[PBEsol+U] trigonal RuRhSrO₆ (No. 149): largest shear thickness coupling k2 = 0.9 %, largest clamped film e31f = 0.56 C/m², largest harvesting figure = 1.0 GPa
[r2SCAN+rVV10 and r2SCAN] SrCaSeS (R3m): largest shear thickness coupling k2 = 0.1 %, largest clamped film e31f = 0.04 C/m², largest harvesting figure = 0.02 GPa